Formula; Symmetry; Functional; M_tot [μB per formula unit]
hexagonal Y6AlBi2; No. 189; r2SCAN+rVV10; 5.9